tetragonal AgNi2VS4 (P-42m), -1.2% uniaxial strain along [110] by r2SCAN meta-GGA → lowest ω_opt(Γ) (< 0 if imaginary) 57.10 1/cm
RbCaAg2Te4 (I4mm) by r2SCAN meta-GGA → computed band-gap energy 0.00 eV
orthorhombic ordered CdSe0.25Te0.25S0.5 (Amm2) by r2SCAN meta-GGA → incompressibility 53 GPa
monoclinic C3H6CdO6 (C2/c) by HSE06 hybrid DFT → computed Eg (monolayer) 6.05 eV
tetragonal Cu2TlAlSe4 (I-42m) by GGA-PBEsol → single-crystal elastic constant C44 32.17 GPa, ν_VRH 0.339, polycrystalline longitudinal elastic wave velocity vl 3.942 km/s, transverse elastic wave velocity in the polycrystal 1.944 km/s, Debye temperature from elastic wave velocities 228.1 K
TlWSbO6 (Ima2) by r2SCAN meta-GGA → crystallographic density Dx 7.35 g/cm^3, energy relative to competing phases -32 meV/atom, E_coh 5.13 eV per atom
Rb2PbCl6 (Fm-3m) by r²SCAN+rVV10 → mean Bader atomic volume of rubidium 28.2 Å³, mean Bader atomic volume of lead 16.0 Å³, mean Bader atomic volume of chlorine 31.3 Å³
SrV2Al9 (P6/mmm) by WC → computed band-gap energy 0.00 eV
rhombohedral La3Rh7Ir2 (R-3m) by r2SCAN meta-GGA → hyperbolic bandwidth 0.00 eV, mean ε2 over 800–2500 nm (interband only, no Drude term) 54
NdCo2B2 (I4/mmm), (105) surface, no spin by r2SCAN meta-GGA → vacuum work function 3.12 eV
trigonal ordered Cd0.5Zn0.5Te (P3m1), conduction electrons by HSE06 with spin–orbit coupling → highest power factor normalised by the relaxation time at 300 K 1.3 ×10¹⁰ W/(m K² s), highest power factor normalised by the relaxation time at 600 K 3.6 ×10¹⁰ W/(m K² s), highest power factor normalised by the relaxation time at 900 K 6.7 ×10¹⁰ W/(m K² s)
monoclinic C8H12N12 (P2_1/c) by HSE06 hybrid DFT → computed band-gap energy 3.24 eV
BiSeBr, neutral Bi vacancy in a sheet, 36-atom cell by HSE12s → computed largest Eg near the Fermi energy 1.263 eV, computed energy of the lowest unoccupied state relative to the highest occupied state 0.879 eV, net spin magnetization integrated over the cell 3 Bohr magnetons, maximum local spin moment 0.544 Bohr magnetons
orthorhombic Ca2Zn3 (Cmcm) by r2SCAN meta-GGA → incompressibility 39 GPa
tetragonal YVPd6 (P4/mmm) by r2SCAN meta-GGA → first-neighbor distance r(Pd–Pd) 2.72 Å, dNN(V–Pd) 2.72 Å, dNN(Y–Pd) 2.82 Å
LiTlTmCl5 (C2/c) by r²SCAN+rVV10 shifted to the HSE06 gap → refractive index in the long-wavelength limit 1.79, high-frequency dielectric constant 3.19, optical constant n at 589 nm 1.82, optical anisotropy Δn in the long-wavelength limit 0.060, Δn(589 nm) 0.066, Abbe number 33